[AM05] cubic Hf1 O4 Si1 (#216): conventional cell volume (24 atoms) = 555.2 Å³, volume per atom = 23.13 Å³